First-principles data

Ni2Rh (Immm) / r2SCAN (remark: metallic, and in good metals electrons carry most of the heat) / ratio of bulk to shear moduli (K/G) 2.09 / speed of longitudinal sound waves 6.03 km/s / transverse acoustic velocity 3.26 km/s / average sound velocity 3.64 km/s / θD 475 K / theoretical minimum κL 1.3 W/mK
natroxalate (sodium oxalate), at 300 K / r2SCAN / lattice thermal conductivity along the c axis 1.7 W/mK
KLiSO4 (lithium potassium sulfate) (Pna21, no. 33) / r2SCAN + spin-orbit coupling / r2SCAN band gap with spin-orbit coupling 6.22 eV
FeI (iron iodide) (F-43m, no. 216) / r2SCAN+U+rVV10 / formation energy per atom 0.14 eV/atom
Ti8V2Co (C2/m) / r2SCAN / highest spin moment in any atom-centred sphere 1.78 μ_B
CoV3(PO4)6 (P1) / r2SCAN+U / mean Bader atomic volume of cobalt 7.3 Å^3 / mean Bader atomic volume of vanadium 6.1 Å^3 / mean Bader atomic volume of phosphorus 2.8 Å^3 / mean Bader atomic volume of oxygen 15.4 Å^3
monoclinic HfZrO4(001) [ferroelectric hafnia (100)] grown on MoSi2-type OsAl2(001) / r2SCAN+rVV10 with HSE06 band edges / valence band offset of the film with respect to the substrate -3.29 eV / conduction band offset of the film with respect to the substrate 1.40 eV
La3Zn4Sn2 intermetallic (C2/m, no. 12) / r2SCAN / N_5d(EF) of La in states/(eV·La atom) 0.86 / N_4f(EF) of La in states/(eV·La atom) 0.070 / N_3d(EF) of Zn in states/(eV·Zn atom) 0.007 / N_5s(EF) of Sn in states/(eV·Sn atom) 0.007 / N_5p(EF) of Sn in states/(eV·Sn atom) 0.13